Simulation summary

Q: What does r²SCAN+rVV10 give for NpBr6Cl [C2/m]?
A: The unit cell volume is 611.2 Å³ and the number of atoms in the cell is 16.

Task: estimate the PET-MAD-S 1.6 (machine-learned potential) result for sodium metaaluminate (NaAlO2) [R-3m].
Answer: volume of the unit cell (hexagonal axes) 133.7 Å³, number of formula units Z 3 and volume per atom 11.14 Å³

Q: What does r²SCAN give for Cu3Ni3Se5S [P3m1]?
A: The cell volume V is 215.9 Å³ and the number of formula units Z is 1.

Q: What does LDA give for CsTaO3 [Pm-3m]?
A: The volume of the conventional unit cell (Z = 1) is 66.86 Å³.

Q: What does PBEsol give for PbV2O6 [C2/m]?
A: The volume of the unit cell (36 atoms) is 529.2 Å³ and the volume per atom is 14.70 Å³.

Q: What does LDA give for MoSi2-type OsAl2?
A: The unit-cell volume is 80.92 Å³ and the number of formula units Z is 2.

Task: estimate the r²SCAN result for Al2CrS4 [I-4].
Answer: conventional cell volume 306.5 Å³, number of atoms in the cell 14 and volume per atom 21.89 Å³

Q: What does PET-OMat-S (machine-learned potential) give for zinc aluminate spinel?
A: The cell volume is 547.0 Å³, the number of formula units Z is 8 and the volume per atom is 9.768 Å³.